First-principles data

compound  symmetry  theory  remark  total spin moment [μB/formula unit]
Sr<sub>2</sub>Mn<sub>4</sub>GaSi<sub>3</sub>  Amm2  HSEsol  another spin order may be lower  14.33
Rb<sub>3</sub>NpPu<sub>2</sub>Te<sub>6</sub>  C2/m  r2SCAN+rVV10  -  0.00
LiBaSn<sub>3</sub>  I-4m2  r²SCAN  -  0.00
Co<sub>2</sub>VGa  Fm-3m  OFR2  -  2.0
Co<sub>2</sub>O<sub>2</sub>(SO<sub>4</sub>)·3H<sub>2</sub>O  Cc  r2SCAN+rVV10  -  0.00
NaMn<sub>2</sub>O<sub>4</sub>  C2/m  PBE  -  3.00
Sc<sub>3</sub>TiB<sub>8</sub>  Cmmm  r²SCAN  -  0.16
Cu3GaO6  Pnma  r²SCAN  -  0.00
RbK2Au3P2  R-3m  r²SCAN  -  0.00
YTa<sub>7</sub>O<sub>19</sub>  P-6c2  HSE06  -  0.00
zircon-type LuCrO<sub>4</sub>  -  PBEsol  -  1.00
Zn<sub>2</sub>OH(OH)  Pmn2<sub>1</sub>  r2SCANh  -  0.00
Ba<sub>7</sub>B<sub>16</sub>O<sub>31</sub>  P1  r²SCAN  -  0.00
Fe<sub>2</sub>GeO<sub>4</sub>  Fd-3m  LDA  in its own antiferromagnetic order  0.00
WMnFe<sub>4</sub>  P6<sub>3</sub>mc  PBE  another spin order may be lower  6.26
BaZn<sub>2</sub>O<sub>3</sub>  Cmc2<sub>1</sub>  r2SCAN+rVV10  -  0.00
Co<sub>5</sub>Ni<sub>3</sub>Ge<sub>4</sub>  Pmm2  vdW-DF  -  0.00
TaPd  P4/nmm  r²SCAN  -  0.00
AgCuZnGaSe<sub>4</sub>  I-4  r2SCAN+rVV10  -  0.00
CaSiTeO6  P-6c2  r²SCAN  -  0.00
Mn<sub>4</sub>Rh<sub>3</sub>Pt  R-3m  r²SCAN  -  0.00
Ni4Au2Ag3  C2/m  PBEsol  another spin order may be lower  0.81
NaSbCrO<sub>4</sub>  P4<sub>3</sub>22  r²SCAN  -  0.00
TiPtTe4  P2/m  r²SCAN  -  0.27